Simulation summary

## Hf1 O4 Si1 [I4_1/amd], vacancy–fluorine defect pair (V(Si)–F(O))
r2SCAN meta-GGA results
remark: the host may rearrange around F_O–v_Si(0); F_O–v_Si can rearrange into a lower defect
transition level above valence band (0/-3): 1.87 eV

## Hf2 N2 S1 [P-3m1], iron replacing hafnium
r2SCAN with HSE06 band edges results
remark: further charges may be stable
transition level above valence band (0/-1): 0.29 eV
transition level below conduction band (0/-1): 1.48 eV
transition level above valence band (-1/-2): 1.61 eV
transition level below conduction band (-1/-2): 0.16 eV

## monoclinic HfO2 [P2_1/c], hydrogen–niobium defect pair (H(i)–Nb(Hf))
PBE0 results
transition level above valence band (+2/+1): 3.90 eV
transition level above valence band (+1/0): 3.95 eV
transition level above valence band (0/-1): 4.65 eV
transition level above valence band (-1/-2): 5.39 eV

## magnesium cadmium telluride Mg2CdTe3 [Cc], hydrogen interstitial defect
DD-RSH-CAM results
transition level above valence band (+1/-1): 1.66 eV
transition level below conduction band (+1/-1): 1.64 eV

## HfSnO4 [Cmmm], Sn vacancy
HSE06 hybrid DFT results
transition level above valence band (+4/+3): 0.38 eV
transition level below conduction band (+4/+3): 3.73 eV
transition level above valence band (+1/0): 1.34 eV
transition level below conduction band (+1/0): 2.78 eV
transition level above valence band (0/-4): 1.67 eV
transition level below conduction band (0/-4): 2.44 eV

## B1 Cl1 O7 Tm4 [P2_1/c], vacancy on the chlorine sublattice
HSE06 hybrid DFT results
remark: further charges may be stable; 4f levels left out
transition level above valence band (+1/0): 4.85 eV
transition level below conduction band (+1/0): 1.68 eV
transition level above valence band (0/-1): 5.55 eV
transition level below conduction band (0/-1): 0.98 eV

## CNAS (Ca3Al3NbSi2O14), titanium replacing aluminum
DD-RSH-CAM results
transition level above valence band (+1/0): 5.12 eV
transition level above valence band (0/-1): 6.10 eV
transition level below conduction band (0/-1): 1.58 eV

## O8 P2 Sn1 Sr1 [C2/c], vacancy on the oxygen sublattice, 8f site, fractional coordinates 0.05, 0.28, 0.1
HSE06 hybrid DFT results
remark: further charges may be stable
transition level above valence band (+2/0): 3.00 eV
transition level below conduction band (+2/0): 2.82 eV

## As1 Na3 S3 [P2_13], interstitial sodium
r2SCAN with HSE06 band edges results
remark: further charges may be stable
transition level above valence band (+1/0): 2.18 eV
transition level below conduction band (+1/0): 1.25 eV

## rubidium magnesium hydride Rb4Mg3H10 [Cmce], potassium replacing rubidium, 8f site, fractional coordinates 0, 0.04, 0.36
DD-RSH-CAM results
transition level above valence band (+2/0): 2.46 eV
transition level below conduction band (+2/0): 3.60 eV

## F1 La3 Mo4 O16 [P-1], vacancy on the lanthanum sublattice, lattice site 2i, frac. coords [0.11, 0.16, 0.24]
HSE06 hybrid DFT results
remark: further charges may be stable
transition level above valence band (+2/+1): 0.94 eV
transition level below conduction band (+2/+1): 4.15 eV
transition level above valence band (+1/-3): 2.15 eV
transition level below conduction band (+1/-3): 2.93 eV

## strontium gallium oxide SrGa2O4 [P2_1/c], manganese replacing gallium, at (0.22, 0.56, 0.37) on a 4e lattice site
HSE06 hybrid DFT results
transition level above valence band (+2/+1): 1.15 eV
transition level below conduction band (+2/+1): 3.78 eV
transition level above valence band (+1/0): 2.04 eV
transition level below conduction band (+1/0): 2.90 eV
transition level above valence band (0/-1): 3.38 eV
transition level below conduction band (0/-1): 1.55 eV

## Cd5 O1 S4 [I-4m2], hydrogen interstitial defect
HSE06 hybrid DFT results
transition level above valence band (+1/0): 1.72 eV
transition level below conduction band (+1/0): 0.02 eV

## barium silver scandium selenide BaAgScSe3 [P2_1/m], zirconium replacing scandium
HSE06 hybrid DFT results
transition level above valence band (+1/0): 1.28 eV
transition level below conduction band (+1/0): 0.13 eV

## argutite (GeO2), fluorine–arsenic defect pair (F(O)–As(Ge))
HSE06 hybrid DFT results
transition level above valence band (+2/0): 2.71 eV
transition level below conduction band (+2/0): 1.03 eV

## rubidium palladium hydride Rb3PdH5 [P4/mbm], sodium replacing rubidium, 4h position, fractional coordinates 0.18, 0.68, 0.5
r2SCAN with HSE06 band edges results
transition level above valence band (+2/0): 1.27 eV
transition level below conduction band (+2/0): 2.53 eV

## double perovskite Ca3WO6, nitrogen replacing oxygen, at (0.26, 0.73, 0.43) on a 4e lattice site
HSE06 hybrid DFT results
transition level above valence band (+3/+2): 1.85 eV
transition level below conduction band (+3/+2): 2.89 eV

## C-type Y2O3, nitrogen–nitrogen defect pair (N(O)–N(O))
PBE0 results
transition level above valence band (+3/+2): 2.02 eV
transition level above valence band (+2/+1): 3.43 eV
transition level above valence band (+1/-2): 3.63 eV

## melt-quenched amorphous N0.5714Si0.4286, gold replacing silicon, arithmetic mean over sites
HSE06 hybrid DFT results
remark: this method failed its lab check in oxides; a learned potential made the glass
transition level above valence band (-1/-3): 2.40 eV
transition level below conduction band (-1/-3): 1.81 eV

## alpha-quartz SiO2 [P3221], Ga on Si's site next to Sn on Si's site
HSE06 hybrid DFT results
remark: the host may rearrange around Ga_Si–Sn_Si(+1)
transition level above valence band (+1/0): 0.16 eV
transition level below conduction band (+1/0): 7.62 eV

## Ca5Si2O8(CO3) [P21/c], O vacancy, site 4e at 0.03 0.15 0.62
r2SCAN with HSE06 band edges results
remark: further charges may be stable
transition level above valence band (+1/0): 3.38 eV
transition level below conduction band (+1/0): 3.02 eV

## lanthanum gallium telluride LaGaTe2 [P2_1/m], arsenic replacing tellurium, at (0.72, 0.25, 0.93) on a 2e lattice site
r2SCAN+rVV10 with HSE06 band edges results
remark: further charges may be stable
transition level above valence band (+1/-1): 0.13 eV
transition level below conduction band (+1/-1): 1.39 eV

## beta-La2WO6 [P212121], interstitial H
HSE06 hybrid DFT results
transition level above valence band (+1/-1): 3.65 eV
transition level below conduction band (+1/-1): 1.10 eV

## Mg2ZnO3 [P-3m1], interstitial O
HSE06 hybrid DFT results
transition level above valence band (+1/0): 0.30 eV
transition level below conduction band (+1/0): 4.67 eV
transition level above valence band (0/-2): 4.06 eV
transition level below conduction band (0/-2): 0.90 eV